compound  space group  theory  result
Sc3RhZn3Ge2  P-62m  r²SCAN  ΔE_hull 1 meV per atom; atomization energy per atom 4.05 eV per atom; D(EF) 0.47 per eV per atom; bare Sommerfeld coefficient 9.99 mJ/(mol K²); ρ 6.26 g/cm³
Pd₆La₂Sb₃  P6̄2m, No. 189  r²SCAN  ΔE_hull 76 meV per atom; atomization energy per atom 4.46 eV per atom; D(EF) 0.35 per eV per atom; bare Sommerfeld coefficient 9.1 mJ/(mol K²); ρ 8.88 g/cm³; energy of formation including the spin-orbit interaction -0.808 eV per atom